First-principles data

* FeIn(AsO4)2 [I-4m2], at 300 K: r2SCAN+U lattice contribution to the thermal conductivity 3.4 W m⁻¹ K⁻¹, kL (no isotope scattering) 3.4 W m⁻¹ K⁻¹, lattice thermal conductivity at a grain size of 100 nm 2.9 W m⁻¹ K⁻¹, phonon thermal diffusivity Dph 1.3 mm²/s, heat capacity at constant volume (Cv) 2.67 MJ/(m³ K), heat-capacity-weighted mean anharmonic linewidth relative to frequency (%) 3.6
* Tl2CdGeTe4 [I-42m]: r2SCAN+SOC (remark: The undoped crystal's own electrons and holes change the coefficient by 10 μV/K or more up to 10¹⁹ per cm³ at 600 K and up to 10¹⁹ at 900 K, and the second set's often at heavier doping and lower temperature too. Those values, of which some even have their sign reversed, hang on the gap, and on giving electrons and holes the same relaxation time. r2SCAN usually makes a gap too narrow. HSE06 gives these bands a gap of 0.59 eV) electrical conductivity per relaxation time σ/τ of the undoped material at 300 K 0.00092 ×10¹⁸ per Ω m s, electrical conductivity per relaxation time σ/τ of the undoped material at 600 K 0.13 ×10¹⁸ per Ω m s, electrical conductivity per relaxation time σ/τ of the undoped material at 900 K 0.83 ×10¹⁸ per Ω m s